Simulation summary

In8Bi4Se3S (C222) was studied in BEEF-vdW (remark: doubtful: it includes the strain energy of another functional's geometry), where its mixing energy relative to In2BiSe and In2BiS in the I41/amd structure equals 1.447 meV per atom.